half-Heusler LiInSn | DFT-r2SCAN | magnetic moment per formula unit: 0.00 μB